{"formula": "U2PtSb4", "sg": "P-4m2", "xc": "r2SCAN+rVV10", "energy above hull [meV/atom]": 0.0, "cohesive energy [eV/atom]": 4.83, "states at Fermi level [per eV per atom]": 0.42, "unenhanced Sommerfeld coefficient [mJ/(mol K²)]": 7.00, "density [g/cm³]": 10.66, "formation energy with spin-orbit coupling [eV/atom]": -0.642}
{"formula": "LaCoNiP2", "sg": "I-4m2", "case": "under biaxial strain of +1% in the (001) plane", "xc": "PBEsol+DMFT", "electronic heat capacity coefficient γ [mJ/(mol K²)]": 20.715}
{"formula": "La3AlO", "sg": "Pm-3m", "xc": "r2SCAN+rVV10, quasi-harmonic to first order, at constant pressure, with the electrons' part, if any", "heat capacity at constant pressure at 300 K by r2SCAN [J/(mol K)]": 120.0}
{"formula": "Ba2RhZn3Sn4", "sg": "P-4m2", "xc": "r2SCAN", "energy above hull [meV/atom]": 109, "cohesive energy [eV/atom]": 3.16, "states at Fermi level [per eV per atom]": 0.53, "unenhanced Sommerfeld coefficient [mJ/(mol K²)]": 12.6, "density [g/cm³]": 6.93, "formation energy with spin-orbit coupling [eV/atom]": -0.462}
{"formula": "YSc3Cu2", "sg": "Pmc21", "xc": "r2SCAN", "energy above hull [meV/atom]": 62, "cohesive energy [eV/atom]": 4.13, "states at Fermi level [per eV per atom]": 0.87, "unenhanced Sommerfeld coefficient [mJ/(mol K²)]": 12.36, "density [g/cm³]": 4.53}
{"formula": "Mg2TiO4", "sg": "P4122", "xc": "r2SCAN, quasi-harmonic to first order, at constant pressure, with the electrons' part, if any", "heat capacity at constant pressure at 300 K by r2SCAN [J/(mol K)]": 128.8, "observed": "Mg2TiO4 (Fd-3m): heat capacity 30.75 cal/(mol K) (298 K)"}
{"formula": "Y4Ru2Ag", "case": "(0001)-oriented film, thickness t ≈ 8 Å (ordered-cell indices), Er substitution at the outermost Y sites", "xc": "PBEsol+DMFT", "electronic heat capacity coefficient γ [mJ/(mol K²)]": 10.626}
{"formula": "Ni4Al", "sg": "Imma", "xc": "PBEsol+DMFT", "electronic heat capacity coefficient γ [mJ/(mol K²)]": 24.730}
{"formula": "TiCoAl2", "sg": "Cmcm", "xc": "r2SCAN", "energy above hull [meV/atom]": 103, "cohesive energy [eV/atom]": 4.57, "states at Fermi level [per eV per atom]": 0.53, "unenhanced Sommerfeld coefficient [mJ/(mol K²)]": 5.00, "density [g/cm³]": 4.68}
{"formula": "73.4SiO2-20.3B2O3-6.3P2O5 glass (mol%)", "xc": "r2SCAN+rVV10", "remark": "a learned potential made the glass; the cells have voids", "vibrational entropy at 300 K [k_B per atom]": 1.70, "zero-point energy [meV/atom]": 112}
{"formula": "TiTcRhSn", "sg": "F-43m", "xc": "r2SCAN", "energy above hull [meV/atom]": 0.0, "cohesive energy [eV/atom]": 5.54, "states at Fermi level [per eV per atom]": 0.03, "unenhanced Sommerfeld coefficient [mJ/(mol K²)]": 0.24, "density [g/cm³]": 9.80, "formation energy with spin-orbit coupling [eV/atom]": -0.625}
{"formula": "double perovskite La2MgSnO6", "xc": "r2SCAN", "isochoric heat capacity (50 K) [J/(mol K)]": 33, "isochoric heat capacity (100 K) [J/(mol K)]": 87, "isochoric heat capacity (200 K) [J/(mol K)]": 163, "isochoric heat capacity (298 K) [J/(mol K)]": 200, "isochoric heat capacity (600 K) [J/(mol K)]": 235, "isochoric heat capacity (1000 K) [J/(mol K)]": 244}
{"formula": "TiAg", "sg": "Pmma", "case": "+2.4% biaxial strain in the (010) plane, other dimensions held", "xc": "PBEsol+DMFT", "electronic heat capacity coefficient γ [mJ/(mol K²)]": 13.286}
{"formula": "Ag2SiS3", "sg": "Cmc21", "xc": "r2SCAN", "isochoric heat capacity (50 K) [J/(mol K)]": 51.0, "isochoric heat capacity (100 K) [J/(mol K)]": 84.0, "isochoric heat capacity (200 K) [J/(mol K)]": 118.8, "isochoric heat capacity (298 K) [J/(mol K)]": 132.6, "isochoric heat capacity (600 K) [J/(mol K)]": 144.6, "isochoric heat capacity (1000 K) [J/(mol K)]": 147.6}
{"formula": "ZrGaGe", "sg": "Cmcm", "xc": "r2SCAN", "energy above hull [meV/atom]": 35, "cohesive energy [eV/atom]": 4.74, "states at Fermi level [per eV per atom]": 0.40, "unenhanced Sommerfeld coefficient [mJ/(mol K²)]": 2.85, "density [g/cm³]": 7.11}
{"formula": "Ge3Sb4", "sg": "P21/m", "xc": "PET-MAD, harmonic, at constant volume, on a structure that the potential relaxed and DFT didn't", "harmonic heat capacity at 298 K by a learned potential [J/(mol K)]": 166.6}
{"formula": "Sr11In3Ga4", "sg": "Fm-3m", "xc": "r2SCAN", "vibrational entropy (50 K) [J/(mol K)]": 169, "vibrational entropy (100 K) [J/(mol K)]": 403, "vibrational entropy (200 K) [J/(mol K)]": 691, "vibrational entropy (298 K) [J/(mol K)]": 866, "vibrational entropy (600 K) [J/(mol K)]": 1175, "vibrational entropy (1000 K) [J/(mol K)]": 1404}
{"formula": "A15 Cr3Ge", "xc": "PBEsol+DMFT", "electronic heat capacity coefficient γ [mJ/(mol K²)]": 9.240}
{"formula": "Fe73B20Ni7 glass", "xc": "r2SCAN", "remark": "a learned potential made the glass", "vibrational entropy at 300 K [k_B per atom]": 2.97, "zero-point energy [meV/atom]": 48.8}
{"formula": "MgPd5Bi", "sg": "P4/mmm", "xc": "r2SCAN", "energy above hull [meV/atom]": 10, "cohesive energy [eV/atom]": 3.89, "states at Fermi level [per eV per atom]": 0.35, "unenhanced Sommerfeld coefficient [mJ/(mol K²)]": 5.81, "density [g/cm³]": 10.41, "formation energy with spin-orbit coupling [eV/atom]": -0.366}
{"formula": "Ba2SrCu", "sg": "Cmcm", "xc": "r2SCAN+rVV10", "energy above hull [meV/atom]": 85, "cohesive energy [eV/atom]": 2.58, "states at Fermi level [per eV per atom]": 0.93, "unenhanced Sommerfeld coefficient [mJ/(mol K²)]": 8.76, "density [g/cm³]": 4.00}
{"formula": "Mg8Au2Ge", "sg": "Immm", "xc": "r2SCAN", "energy above hull [meV/atom]": 83, "cohesive energy [eV/atom]": 2.55, "states at Fermi level [per eV per atom]": 0.29, "unenhanced Sommerfeld coefficient [mJ/(mol K²)]": 7.5, "density [g/cm³]": 5.12, "formation energy with spin-orbit coupling [eV/atom]": -0.342}
{"formula": "AuSn with Pd on 1 of 10 Au sites and Pb on 2 of 10 Sn sites", "xc": "r2SCAN", "volume change on forming from the elements [%]": 1.51, "heat of formation [eV/atom]": -0.211, "energy above competing phases [eV/atom]": -0.0049}
{"formula": "CrZn4", "sg": "I4/m", "xc": "r2SCAN", "energy above hull [meV/atom]": 96, "cohesive energy [eV/atom]": 1.85, "states at Fermi level [per eV per atom]": 0.27, "unenhanced Sommerfeld coefficient [mJ/(mol K²)]": 3.20, "density [g/cm³]": 7.25}